Calculated properties

At the GGA-PBEsol level, monoclinic Mg₂Al (#15) shows a formation energy of 0.03 eV per atom. According to r²SCAN, tetragonal AgCuIn₁₀S₁₆ (#115) has a mean Bader basin volume (Ag) of 22.7 Å³, a mean Bader basin volume (Cu) of 15.2 Å³, a mean Bader basin volume (In) of 16.0 Å³ and a mean Bader basin volume (S) of 27.0 Å³.